## C12H12CdCl2N2O2 in P-1, N-site vacancy (V_N), atomic chemical potentials pinned by the products of host decomposition
r2SCAN+rVV10 with HSE06 band edges results
ΔE_f(q = +1) with the Fermi energy at the VBM: -0.73 eV
ΔE_f(q = 0) with the Fermi energy at the VBM: 1.08 eV
ΔE_f(q = -1) with the Fermi energy at the VBM: 5.26 eV

## Cs2CrH4F10 in P21/c
r2SCAN+U results
chromium site moment: 1.62 Bohr magnetons

## MgPbS2 in C2/m
WC results
remark: doubtful: it includes the strain energy of another functional's geometry
formation energy from the elements: -1.04 eV per atom

## non-crystalline Hf33.33O66.67 (at.%), Br interstitial defect (Br_i), averaged over sites
HSE results
remark: this method failed its lab check; a learned potential made the glass
(0/1+) defect level above the top of the valence band: 2.45 eV
(0/1+) defect level below the bottom of the conduction band: 3.16 eV
(1-/0) defect level above the top of the valence band: 1.46 eV
(1-/0) defect level below the bottom of the conduction band: 4.16 eV
(1-/1+) defect level above the top of the valence band: 1.95 eV
(1-/1+) defect level below the bottom of the conduction band: 3.66 eV